{"formula": "hexagonal Zr₄InC₂Te", "sg": "P6̄m2", "xc": "DFT (r2SCAN)", "11 component of the elastic stiffness tensor in Voigt notation [GPa]": 254, "12 component of the elastic stiffness tensor in Voigt notation [GPa]": 65.9, "13 component of the elastic stiffness tensor in Voigt notation [GPa]": 73.9, "33 component of the elastic stiffness tensor in Voigt notation [GPa]": 245, "44 component of the elastic stiffness tensor in Voigt notation [GPa]": 91.3}
{"formula": "cubic Co₄B₆O₁₃", "sg": "I4̄3m", "xc": "r2SCAN+U and HSE06", "remark": "signs depend on the cell's orientation", "piezoelectric coefficient d14 [pC/N]": -1.2}
{"formula": "Ti5Bi", "sg": "Cmmm", "xc": "DFT (r2SCAN)", "V/N [Å3/atom]": 18.6}
{"formula": "rhombohedral Rh₃Al₄", "sg": "R3̄m", "xc": "DFT (r2SCAN)", "average Bader charge of Rh [e]": -2.57, "average Bader charge of Al [e]": 1.93}
{"formula": "Mn4FeCoGe2", "sg": "P-4m2", "case": "1 + 1 superlattice", "xc": "optB86b-vdW", "remark": "doubtful", "magnetization M [Bohr magnetons per atom]": 0.63}
{"formula": "tetragonal SrLaGa₄", "sg": "I4̄m2", "xc": "DFT (PBEsol)", "near-Fermi-level density of states (DOS, window half-width ≈ 0.2 eV) [states/eV per atom]": 0.781, "VRH shear modulus G [GPa]": 34.55, "E_VRH [GPa]": 87.12, "c11 [GPa]": 81.81, "c12 [GPa]": 59.39, "c13 [GPa]": 31.88}
{"formula": "orthorhombic Zr₃NiIr₂Zn₂In", "sg": "Amm2", "xc": "DFT (r2SCAN)", "mean imaginary dielectric constant ε₂ due to interband transitions at wavelengths of 800 to 2500 nm": 42}
{"formula": "CH3ON5", "sg": "Cc", "xc": "r2SCAN+rVV10", "E_f [eV/atom]": 0.00}
{"formula": "orthorhombic NiRu₃Ga₄", "sg": "Pmmm", "xc": "DFT (r2SCAN)", "Ga 4p electron count per atom (filled states)": 2.1, "centroid of the occupied Ga 4p PDOS (EF = 0) [eV]": -4.18}
{"formula": "monoclinic Y₄RhIn", "sg": "C2/c", "xc": "DFT (r2SCAN)", "product of resistivity and electron mean free path along the least favourable axis [×10⁻¹⁶ Ω m²]": 37.7, "current spin polarisation P [%]": 1}
{"formula": "tetragonal CaAg₂F₈", "sg": "P4/mcc", "xc": "DFT (r2SCAN)", "11 component of the elastic stiffness tensor in Voigt notation [GPa]": 47.6, "12 component of the elastic stiffness tensor in Voigt notation [GPa]": 4.9, "13 component of the elastic stiffness tensor in Voigt notation [GPa]": 19.6, "33 component of the elastic stiffness tensor in Voigt notation [GPa]": 71.8, "44 component of the elastic stiffness tensor in Voigt notation [GPa]": 17.9, "66 component of the elastic stiffness tensor in Voigt notation [GPa]": 18.4}
{"formula": "Y3RuPt2", "sg": "Cmmm", "xc": "DFT (r2SCAN)", "product of resistivity and electron mean free path along the least favourable axis [×10⁻¹⁶ Ω m²]": 19.6}
{"formula": "rhombohedral MgIn₂N₂", "sg": "R3̄m", "xc": "DFT (r2SCAN)", "average QTAIM atomic volume of Mg [Å3]": 5.1, "average QTAIM atomic volume of In [Å3]": 18.4, "average QTAIM atomic volume of N [Å3]": 15.4}
{"formula": "orthorhombic dicalcium cuprate", "sg": "Immm", "xc": "optB88-vdW", "remark": "in its own antiferromagnetic order", "magnetization M [Bohr magnetons per atom]": 0.00}
{"formula": "rhombohedral Ti₃PtC", "sg": "R3̄c", "xc": "DFT (r2SCAN)", "Ti 3d electron count per atom (filled states)": 2.8, "centroid of the occupied Ti 3d PDOS (EF = 0) [eV]": -2.41, "Pt 5d electron count per atom (filled states)": 8.8, "centroid of the occupied Pt 5d PDOS (EF = 0) [eV]": -4.07, "C 2p electron count per atom (filled states)": 3.5, "centroid of the occupied C 2p PDOS (EF = 0) [eV]": -3.64}
{"formula": "potassium metatitanate", "sg": "#63", "case": "substitutional thulium impurity at the potassium site", "xc": "r2SCAN with HSE06 band edges", "remark": "further charges may be stable", "number of unpaired electrons outside 4f shells in charge state +2": 0.00, "number of unpaired electrons outside 4f shells in charge state +1": 1}
{"formula": "trigonal Ba₃Pd₄Bi₂Sb₂", "sg": "P3̄m1", "xc": "r2SCAN+rVV10", "calculated band gap including spin-orbit coupling [eV]": 0.00}
{"formula": "LiNbO3-type ZnTiO3", "sg": "R3c", "case": "interstitial Zn", "xc": "r2SCAN with HSE06 band edges", "remark": "further charges may be stable", "zero-phonon transition energy for hole capture by the q = +1 defect [eV]": 3.76, "lattice relaxation energy for hole capture by the +1 charge state [eV]": 0.68, "average phonon energy ⟨ħω⟩ for hole trapping at a defect of charge +1 [meV]": 82, "lower bound on the Huang–Rhys factor S for hole capture in charge state +1": 8.3, "classical energy barrier for hole capture by multiphonon emission at charge +1 [eV]": 3.46, "emission maximum assuming radiative hole capture by a center of charge +1 [eV]": 3.08}
{"formula": "monoclinic La₉Gd₃OCl₃₄", "sg": "Pm", "xc": "r2SCAN+U, at the ground state's structure", "predicted Ce³⁺ 5d level position below the host CBM [eV]": 0.96}
{"formula": "hexagonal TlLuTe₂", "sg": "P6₃/mmc", "xc": "BEEF-vdW", "V/N [Å3/atom]": 35.4}
{"formula": "V2CoPd", "sg": "P4/mmm", "xc": "DFT (r2SCAN)", "average Bader charge of V [e]": 0.88, "average Bader charge of Co [e]": -0.87, "average Bader charge of Pd [e]": -0.89}
{"formula": "GaAlN2", "sg": "P3m1", "case": "interstitial Al, in the growth that favours it most", "xc": "r2SCAN with HSE06 band edges", "remark": "further charges may be stable", "charge-state +3 formation energy (EF at the VB maximum) [eV]": 0.37}
{"formula": "trigonal Zr₂Se₃Te", "sg": "P3m1", "xc": "rVV10", "lowest optical-branch frequency at the BZ center (negative for an imaginary mode) [cm⁻¹]": 24.48}
{"formula": "tetragonal YIrB₄", "sg": "I4/mmm", "xc": "DFT (r2SCAN)", "CIELAB lightness L*": 72, "CIE 1976 a* coordinate": -1, "CIELAB b*": -1, "C*": 1}
{"formula": "orthorhombic PdNi₂AgCu₂", "sg": "Cmmm", "xc": "PBEsol+SOC", "calculated Eg [eV]": 0.00}
{"formula": "tetragonal IrGe₂", "sg": "I4/mcm", "xc": "DFT (r2SCAN)", "product of resistivity and electron mean free path along the least favourable axis [×10⁻¹⁶ Ω m²]": 16.9}
{"formula": "trigonal RbSn(SO₄)₂", "sg": "P3̄", "xc": "hybrid DFT (HSE06)", "calculated minimum vertical gap between the valence and conduction bands [eV]": 4.16, "calculated band gap including spin-orbit coupling [eV]": 1.21}
{"formula": "La4GaSe2S", "sg": "P2/m", "xc": "r2SCAN+rVV10", "real part of the relative permittivity at 633 nm": -0.42, "absorptive part ε2 of the complex permittivity for 633 nm light": 6.3}
{"formula": "monoclinic Pm₂Br₅", "sg": "P2₁/m", "xc": "r2SCAN+rVV10 shifted to the HSE06 gap", "static index of refraction (electronic only)": 2.34, "electronic contribution to the dielectric constant": 5.47, "refractive index at a wavelength of 589 nm": 2.18, "long-wavelength Δn": 0.321, "optical anisotropy Δn (589 nm)": 0.512, "photon energy at which the direct absorption coefficient reaches 1 μm⁻¹ [eV]": 1.10}
{"formula": "orthorhombic Rb₂HgGe", "sg": "Cmcm", "xc": "hybrid DFT (HSE06)", "calculated minimum vertical gap between the valence and conduction bands [eV]": 0.60, "calculated band gap including spin-orbit coupling [eV]": 0.52}
{"formula": "tetragonal HfZrMoAu", "sg": "P4mm", "xc": "DFT (r2SCAN)", "plasma energy ħω_p [eV]": 4.74, "Fermi velocity vF (rms) [×10⁵ m/s]": 4.68, "ρ·λ [×10⁻¹⁶ Ω m²]": 10.9, "minimum unscreened plasma frequency [eV]": 4.71, "max. plasma freq. [eV]": 4.81, "best-axis ρλ [×10⁻¹⁶ Ω m²]": 10.8}
{"formula": "rhombohedral Y₂ZnPt₃", "sg": "R3̄m", "case": "constrained to the Y₂ZnNi₃ lattice", "xc": "DFT (PBEsol)", "near-Fermi-level density of states (DOS, window half-width ≈ 0.2 eV) [states/eV per atom]": 0.477}